formula; symmetry; method; remark; result
MoOI2; C2/m, no. 12; r²SCAN+U+rVV10; -; net magnetic moment 0.00 μB per formula unit
Ag8Hg7MoSb8Se16; P1; r²SCAN+rVV10; the magnetic order is undecided; net magnetic moment 2.01 μB per formula unit
Rb2MoSe4; Pnma; HSEsol; -; total magnetic moment per formula unit 0.00 μB
Pt2Co3Ni3; C2/m, no. 12; LDA (VWN); "doubtful; another spin order may be lower"; net magnetic moment 7.76 μB per formula unit
Na2ScFeF7; Imma; DFT-r2SCAN; -; magnetic moment 0.00 μB/formula unit
kalininite (zinc thiochromite); -; DFT-PBEsol; -; total spin moment 5.99 μB/formula unit
KTmS2; R-3m; SCAN+rVV10; other calculations of this phase find no net moment; total magnetic moment per formula unit 2.0 μB
TiSn2VSe3S5; Pm; rev-vdW-DF2; another spin order may be lower; total magnetic moment 0.94 μB/formula unit
Ba35GeO36; P3m1; DFT-r2SCAN; -; magnetic moment per formula unit 0.00 μB
MnSnVO6; P2/c, no. 13; HSE06+D3; the magnetic order is undecided; magnetic moment per formula unit 1.00 μB
Li3LuAu2Ge2; P-4m2, no. 115; DFT-r2SCAN; -; magnetic moment 0.00 μB/formula unit
LiBe5NOF12; Cm, no. 8; HSE06+D3; -; magnetic moment per formula unit 0.00 μB
AcCoH6; R-3m, no. 166; DFT-r2SCAN; -; magnetic moment 0.00 μB per formula unit
BaNi2TiO6; Cm; r²SCAN+U; -; net magnetic moment 0.25 μB/formula unit
CeZnV2O8; C2/m, no. 12; DFT-HSE06; -; magnetic moment 0.00 μB per formula unit
ScOs3B4; Cmcm, no. 63; DFT-r2SCAN; -; net moment 0.00 μB/formula unit
La2MgPtSe5; Pmc2_1, no. 26; r²SCAN+rVV10; -; total spin moment per formula unit 0.00 μB
Tl4Hg3O4; P2/m, no. 10; r²SCAN+rVV10; -; total magnetic moment per formula unit 0.00 μB
MnNi3Be2; P4/mmm, no. 123; DFT-r2SCAN; -; total spin moment 0.00 μB/formula unit
NaHoS2; R-3m; DFT-r2SCAN; 4f moments left out; net magnetic moment 0.00 μB per formula unit
Fe4PdNi5; Pmmm, no. 47; DFT-r2SCAN; another spin order may be lower; total spin moment 15.02 μB/formula unit
Mo2FeCoIrPt3; P4mm, no. 99; DFT-r2SCAN; the magnetic order is undecided; net magnetic moment 0.00 μB per formula unit
Li3InP2; P4_2/nmc, no. 137; DFT-HSE06; -; magnetic moment per formula unit 0.00 μB
CuZn3Fe8O16; C2, no. 5; r²SCAN+U; the magnetic order is undecided; total magnetic moment 31.00 μB/formula unit